DFT results

We ran r2SCAN+rVV10 on LuIr2(110) (Fd-3m) on NbN(10-10) (P-6m2) and found that its work of separation is 3.00 J/m^2, its shortest interatomic distance across the interface is 2.02 Å and its contact potential difference (CPD) is -0.809 eV.